the Y-Mn-Ir-Al compound YMnIr2Al (I-4m2) was studied in HSE (remark: not the ground state), where its heat of formation equals -0.74 eV/atom.
FrGeAt3 (R3m) was studied in r²SCAN shifted to the HSE06 gap + spin-orbit coupling, where its refractive index extrapolated to infinite wavelength equals 3.30, its high-frequency dielectric constant ε_∞ equals 10.9, its refractive index at 589 nm equals 2.88, its birefringence in the long-wavelength limit equals 0.034, its birefringence at 589 nm equals 0.207 and its direct absorption edge (α = 1 μm⁻¹) equals 0.52 eV.
O vacancy in Ba2LaTaO6 (C2/m) (site 8j at 0.04 0.27 0.31) was studied in r²SCAN with HSE06 band edges (remark: further charges may be stable), where its E_ZPL (hole capture, initial charge +1) equals 3.69 eV, its reorganization energy for hole capture by the q = +1 defect equals 0.98 eV, its mean phonon energy ħω for hole capture at q = +1 equals 48 meV, its lower bound to the Huang-Rhys S factor for hole capture at a centre in charge state +1 equals 20.5, its classical barrier for nonradiative hole capture in charge state +1 equals 1.87 eV and its free-to-bound emission peak (radiative hole capture, initial q = +1) equals 2.71 eV.
P-type conduction in LaMoO5 (lanthanum molybdenum oxide) (P21/c) was studied in r²SCAN + spin-orbit coupling (remark: The holes are so heavy that they may hop rather than move in bands, which the calculation assumes), where its 900 K Seebeck coefficient when doped to 1e+18 carriers per cubic centimeter equals 782 uV/K, its 900 K Seebeck coefficient when doped to 1e+19 carriers per cubic centimeter equals 584 uV/K, its 900 K Seebeck coefficient when doped to 1e+20 carriers per cubic centimeter equals 385 uV/K and its 900 K Seebeck coefficient when doped to 1e+21 carriers per cubic centimeter equals 177 uV/K.
NaTlIn2Cl4 (sodium thallium indium chloride) (P2/m) was studied in r²SCAN+rVV10 shifted to the HSE06 gap, where its principal index of refraction at λ = 589 nm with vibration direction 14° from c equals 2.30, its real part of the refractive index for E ∥ b at 589 nm equals 2.38 and its RI at 589 nm (vibration direction 32° from a) equals 2.38.
ordered CaGa3.5Al0.5 (P-4m2) was studied in r²SCAN, where its Al NQCC (absolute value) equals 6.65 MHz and its max. NQR freq. (Al) equals 1.99 MHz.
Cu2ZnSnTe2Se2 (Fmm2) was studied in r²SCAN+rVV10, where its average volume per atom equals 25.4 Å³/atom.
lithium selenoindate (R-3m) was studied in r²SCAN, where its shear modulus equals 29.6 GPa, its E-modulus equals 72.8 GPa, its Poisson's coefficient ν equals 0.23, its ρ equals 5.35 g/cc, its bulk modulus equals 43.8 GPa and its universal anisotropy index A^U equals 0.43. Experimentally, LiInSe2 (orthorhombic, Pna21) has a density of 4.47 g/cm³.
Within r²SCAN+U, Ca2Cu3O5 (calcium copper oxide) (Immm) is found to have a mean atoms-in-molecules (AIM) charge on Ca of 1.58 e, a mean atoms-in-molecules (AIM) charge on Cu of 1.09 e and a mean atoms-in-molecules (AIM) charge on O of -1.29 e.
aurous iodide (P42/ncm) was studied in r²SCAN+rVV10, where its electron effective mass in the ab plane equals 0.55 m_e and its effective electron mass in the c direction equals 0.39 m_e.
Within HSE, the In_Ge–P_Ge pair in germanium-I is found to have an E_b (positive = bound) for In_Ge^- + P_Ge^+ ⇌ (In_Ge–P_Ge)^0 of 0.70 eV.
Co2RhSi2 (cobalt rhodium silicide) (P4/mbm) was studied in r²SCAN, where its unscreened Drude plasma frequency ħω_p equals 4.00 eV, its lowest bare plasma energy over all polarisations equals 3.50 eV, its first (lowest) plasmon energy equals 23.26 eV, its solar-weighted absorptance of an optically thick sample equals 48 %, its visible light transmittance of a 10 nm film equals 37 % and its hyperbolic bandwidth equals 0.00 eV.
Zn4O3S (I-42m) (under uniaxial strain of -1.6% in the [110] direction) was studied in optB88-vdW, where its electron band mass equals 0.15 m_e.
the Fe-Ru-Zn compound Fe2RuZn3 (P4/mmm) was studied in r²SCAN, where its lowest ω_opt(Γ) (< 0 if imaginary) equals 110.3 cm^-1.
half-Heusler VCoSn was studied in r²SCAN (remark: signs depend on the cell's orientation), where its piezoelectric constant d14 equals -56.5 pC/N.
Within r²SCAN, ordered ZnSn0.5Si0.5P2 (I-4) is found to have an occupation n_3d per Zn atom of 10, a centre of gravity of the occupied Zn 3d states with respect to the top of the valence band of -6.78 eV, an occupation n_5s per Sn atom of 1.2, a centre of gravity of the occupied Sn 5s states with respect to the top of the valence band of -8.29 eV, an occupation n_5p per Sn atom of 2.2 and an occupation n_3p per Si atom of 2.4.